With r2SCAN, we obtain for SrCuZnAl in R3m an E$_{hull}$ of 19 meV per atom, a crystal binding energy relative to isolated atoms of 2.96 eV atom⁻¹, a DOS at the Fermi level of 0.39 per eV per atom, a bare electronic specific heat coefficient γ of 3.72 mJ/(mol K²) and a crystal density of 4.58 g/cm^3.
Calculations on Ag$_{2}$MnSbSe$_{4}$ in Pmn2$_{1}$ with r2SCAN+rVV10 yield an E$_{hull}$ of 106 meV per atom, a crystal binding energy relative to isolated atoms of 3.20 eV atom⁻¹, a DOS at the Fermi level of 0.16 per eV per atom, a bare electronic specific heat coefficient γ of 2.96 mJ/(mol K²), a crystal density of 5.45 g/cm^3 and a spin-orbit-corrected formation energy per atom of -0.274 eV atom⁻¹.
With r2SCAN, we obtain for SrTiAsF in P4/nmm an E$_{hull}$ of 42 meV per atom, a crystal binding energy relative to isolated atoms of 4.83 eV atom⁻¹, a DOS at the Fermi level of 0.21 per eV per atom, a bare electronic specific heat coefficient γ of 1.96 mJ/(mol K²) and a crystal density of 4.80 g/cm^3.
With r2SCAN, we obtain for Ta$_{7}$Mo in R-3m an E$_{hull}$ of 23 meV per atom, a crystal binding energy relative to isolated atoms of 7.71 eV atom⁻¹, a DOS at the Fermi level of 1.06 per eV per atom, a bare electronic specific heat coefficient γ of 19.92 mJ/(mol K²), a crystal density of 15.98 g/cm^3 and a spin-orbit-corrected formation energy per atom of -0.046 eV atom⁻¹.